Simulation summary

| Crystal | Space group | Functional | Result |
|---|---|---|---|
| Cs2CaIBr3 | Immm | r²SCAN+rVV10 | average QTAIM atomic volume of Cs 42.0 Å^3; average QTAIM atomic volume of Ca 13.3 Å^3; average QTAIM atomic volume of I 48.9 Å^3; average QTAIM atomic volume of Br 46.1 Å^3 |
| RbCuMn2Cl8 | P-3 | r²SCAN+U+rVV10 | electron band mass 1.70 mₑ |